* monoclinic FeBi2SnO6 (#8): PBE (remark: not the ground state) magnetic moment 4.03 μB per formula unit